{"compound": "CoGa3", "space_group": "P42/mnm", "method": "r2SCAN + SOC", "remark": "The undoped crystal's own electrons and holes change the coefficient by 10 μV/K or more up to 10²¹ per cm³ at 300 K, up to 10²¹ at 600 K and up to 10²¹ at 900 K, and the second set's often at heavier doping and lower temperature too. Those values, of which some even have their sign reversed, hang on the overlap, and on giving electrons and holes the same relaxation time", "300 K conductivity-to-relaxation-time ratio (undoped) [×10¹⁸ per Ω m s]": 130, "600 K conductivity-to-relaxation-time ratio (undoped) [×10¹⁸ per Ω m s]": 130, "900 K conductivity-to-relaxation-time ratio (undoped) [×10¹⁸ per Ω m s]": 130}